Simulation summary

compound; symmetry; theory; remark; result
U2Rh2In; P4/mbm; BEEF-vdW; other calculations of this phase find no net moment; total spin moment per formula unit 3.80 μB
Li5Cd2O4; P2/c; hybrid DFT (HSE06); -; net moment 0.00 μB/formula unit
TiV2WSb4O20; P2; r²SCAN+rVV10; -; net moment 0.00 μB/formula unit
Y3Nb6C8; P-31m; DFT (r2SCAN); -; net moment 0.70 μB/formula unit
Li2SnV2O6; Pnma; r²SCAN+U; -; total spin moment 0.00 μB/formula unit
HfMoN2; Pnma; hybrid DFT (HSE06); -; net magnetic moment 0.00 μB per formula unit
L12 Fe3Pt; Pm-3m; DFT (r2SCAN); -; net magnetic moment 9.4 μB per formula unit
double perovskite Ca2ScTaO6; -; DFT (PBE); -; magnetic moment 0.00 μB/formula unit
Cd2InSbO6; R3; DFT (r2SCAN); -; total magnetic moment 0.00 μB per formula unit
AgCoIrF6; P-31c; r²SCAN+U; -; magnetic moment per formula unit 0.00 μB
GaTeF; Pnnm; r²SCAN+rVV10; -; magnetic moment 0.00 μB/formula unit
NaS2O3; C2; r²SCAN+rVV10; -; total magnetic moment per formula unit 0.00 μB